Simulation summary

Compound & Symmetry & System & Method & Remark & Result \\
\hline
Zr2CSb & P63/mmc & - & DFT (r2SCAN) & - & phonon energy ħω below which 50% of the resistivity ρ(77 K) arises 14 meV \\
ZrAl2 & P63/mmc & - & DFT (r2SCAN) & - & resistivity–mean free path product along the worst axis 60.7 ×10⁻¹⁶ Ω m² \\
ZnMgSi2O6 & C2/c & at T = 300 K & DFT (r2SCAN) & - & median free path of the heat carriers 34 nm; median heat-carrier speed 3.7 km s⁻¹; median relaxation time of heat-carrying phonons 8.3 ps \\
Al0.875Ga0.125As0.8125Sb0.1875/Hg0.4375Mg0.5625S0.75Se0.25 on InP(110) & - & - & HSE06 with spin–orbit coupling & - & valence-band offset (Al0.875Ga0.125As0.8125Sb0.1875 minus Hg0.4375Mg0.5625S0.75Se0.25) 1.315 eV; calculated band gap of Al0.875Ga0.125As0.8125Sb0.1875 1.621 eV; calculated band gap of Hg0.4375Mg0.5625S0.75Se0.25 1.946 eV \\
GdLi3Br6 & C2 & - & r2SCAN+rVV10 & the magnetic order is undecided & maximum on-site magnetic moment 6.97 Bohr magnetons; μ_0M 0.32 T; energy of the lowest non-ferromagnetic order relative to the ferromagnetic state 0.0 meV per magnetic atom \\
WTaSiC3 & P3m1 & - & optB88-vdW & - & lowest ω_opt(Γ) (< 0 if imaginary) 74.81 1/cm \\
CuAsTe & P-3m1 & - & DFT (r2SCAN) & - & calculated density 5.898 g/cm³; ⟨d_NN⟩ 2.393 Å; lattice constant a 4.152 Å; cell length c 10.04 Å; average Te-site bond length (4 nearest neighbors) 2.590 Å \\
Pb3YbCa2Li3 & P-6m2 & - & DFT (r2SCAN) & - & Drude plasma energy ħΩ_p 1.64 eV; root mean square (RMS) electron velocity on the Fermi surface 1.93 ×10⁵ m/s; figure of merit ρ_0λ 47.8 ×10⁻¹⁶ Ω m²; lowest plasma frequency ω_p 1.07 eV; largest principal value of ω_p 1.86 eV; resistivity–mean free path product along the best axis 37.3 ×10⁻¹⁶ Ω m² \\
La2Hf2O7(110) (Fd-3m)/Te(10-10) (P3121) & - & - & r2SCAN+rVV10 & - & work per unit area to separate the interface into two free surfaces 0.30 J/m2; minimum interfacial distance 2.72 Å; interface dipole barrier -0.15 eV \\
Ru3Sr4O12 (10-17) & R-3 & - & DFT (r2SCAN) & - & electron work function 5.2 eV \\
CdZnSr4Ge4O2S12 & P-4 & - & HSE12s & - & electron effective mass 0.28 m_0 \\
SrMg2Bi2 & P-3m1 & Sr on Mg's site, in the growth that favours it most & r2SCAN+rVV10 with HSE06 band edges & - & E_f(q = 0, E_F = E_VBM) 0.89 eV \\